LuNiSn intermetallic in Pnma | DFT-r2SCAN | electric field gradient V_zz at Lu -3.87 ×10²¹ V/m² | Lu quadrupolar asymmetry parameter η_Q 0.37 | Lu NQCC (absolute value) 327 MHz | highest-frequency Lu NQR line 69.1 MHz | electric field gradient V_zz at Ni 1.95 ×10²¹ V/m² | Ni quadrupolar asymmetry parameter η_Q 0.88
P-4m2 Si3Ge(112) [diamond structure (110)] on I-42d CuGaS2(110) | r2SCAN+rVV10 | interfacial separation energy per unit area 2.02 J/m2 | minimum atom–atom separation across the interface 2.22 Å